## rhombohedral Ca3Ta4O12F2 (space group R-3m, No. 166), free carriers (electrons)
HSE06 + SOC results
S (900 K, doping 1e+18 cm⁻³): -732 μV K⁻¹
S (900 K, doping 1e+19 cm⁻³): -534 μV K⁻¹
S (900 K, doping 1e+20 cm⁻³): -338 μV K⁻¹
S (900 K, doping 1e+21 cm⁻³): -157 μV K⁻¹

## CaAsF (space group Cmcm)
PBEsol results
remark: doubtful: the k-mesh, or the interpolation on it, may be too coarse
density of states within about 0.2 eV of the Fermi energy: 0.115 states/eV per atom

## (110) cubic Hf2MnRh surface (space group Fm-3m, No. 225), film 6.7 angstroms in thickness
EV93 results
vacuum work function: 3.7 eV

## monoclinic Cs3GeSe3 (space group C2/m, No. 12)
r²SCAN+rVV10 results
energy above the convex hull: 0.0 meV/atom
cohesion energy: 3.28 eV atom⁻¹
ρ: 4.41 g/cm3